r2SCAN predicts that La2PtAl [R3m] has a volume of the unit cell (hexagonal axes) of 306.8 Å³, a number of atoms in the cell of 12 and a volume per atom of 25.56 Å³.